Within r2SCAN+rVV10, Mo2Ta2O11 (space group R-3m, No. 166) is found to have a cell volume (hexagonal axes, Z = 3) of 686.2 Å³.

MnNaC4Sb (space group Cmcm, No. 63) was studied in r2SCAN+rVV10, where its conventional cell volume (28 atoms) equals 448.3 Å³.

NaSn3P3 (space group Pmc21) was studied in r2SCAN, where its cell volume V equals 378.0 Å³ and its number of atoms in the cell equals 14.

Al3Pu2Ge (space group R-3m, No. 166) was studied in r2SCAN, where its unit cell volume (hexagonal axes, Z = 3) equals 355.7 Å³.

V8Bi7PbO32 (space group P1, No. 1) was studied in r2SCAN, where its unit cell volume equals 1280 Å³ and its number of formula units Z equals 2.

Mo2SiGe (space group Pmmm, No. 47) was studied in BEEF-vdW, where its unit cell volume equals 60.72 Å³ and its number of formula units Z equals 1.

SbScO3 (space group R3m) was studied in Hartree-Fock, where its unit cell volume (hexagonal axes, 15 atoms) equals 233.0 Å³ and its volume per atom equals 15.53 Å³.

Within PBE, ordered Sn0.5Ge0.25Si0.25 (space group P3m1, No. 156) is found to have a unit cell volume of 115.4 Å³ and a number of atoms in the cell of 4.

Within PBEsol, V2TaGe2C2 (space group P-3m1, No. 164) is found to have a unit cell volume of 87.78 Å³ and a number of atoms in the cell of 7.

Within r2SCAN+rVV10, IrIn6Cl10 (space group P-1, No. 2) is found to have a unit cell volume of 469.5 Å³, a number of atoms in the cell of 17 and a volume per atom of 27.62 Å³.

Au2Mn (space group I4/mmm, No. 139) was studied in PBEsol, where its unit cell volume equals 95.85 Å³ and its number of formula units Z equals 2.

Within PBEsol, Hf4N4SO (space group Cmmm, No. 65) is found to have a conventional cell volume of 367.5 Å³ and a number of atoms in the cell of 20.

ZrGeSi2O8 (space group C2/m) was studied in r2SCAN, where its cell volume V equals 225.3 Å³, its number of formula units Z equals 2 and its volume per atom equals 9.388 Å³.

NiCoHfSi3 (space group R3m, No. 160) was studied in PBEsol, where its conventional cell volume (hexagonal axes) equals 257.2 Å³ and its number of atoms in the cell equals 18.

Within AM05, HoRh2 (space group Fd-3m) is found to have a unit cell volume (Z = 8) of 406.1 Å³ and a volume per atom of 16.92 Å³.

CdLi2GeS4 (space group Pmn2_1, No. 31) was studied in r2SCAN+rVV10, where its unit-cell volume (Z = 2) equals 335.7 Å³ and its volume per atom equals 20.98 Å³.